| Crystal | Space group | Case | Method | Remark | Number of singly occupied orbitals in the +3 charge state | Number of singly occupied orbitals in the +1 charge state | Number of singly occupied orbitals in the 0 charge state | Number of singly occupied orbitals in the -1 charge state |
|---|---|---|---|---|---|---|---|---|
| ordered AlAs₀.₅P₀.₅ | #115 | arsenic interstitial (Asᵢ) | r2SCAN with HSE06 band edges | further charges may be stable | 0.00 | 0.00 | 1 | 0.00 |